formula	symmetry	functional	result
AuEuGe	#44	r2SCAN meta-GGA	elastic stiffness constant C44 41.1 GPa; elastic stiffness constant C55 52.1 GPa; elastic stiffness constant C66 36.4 GPa
FeMo5	#65	r2SCAN meta-GGA	unscreened plasma frequency 4.76 eV; rms band velocity at the Fermi level 4.47 ×10⁵ m/s; figure of merit ρ0λ 10.9 ×10⁻¹⁶ Ω m²; lowest Drude plasma frequency 3.09 eV; maximum plasma frequency 5.50 eV; ρλ product along the best axis 8.01 ×10⁻¹⁶ Ω m²